DFT (r2SCAN) gives rhombohedral CaScAu4Zn2 (#166) a volume of 19.0 Å^3/atom.
HISS predicts that ZrTiV4Mo6 (C2/m) has a volume of 15.0 Å^3/atom.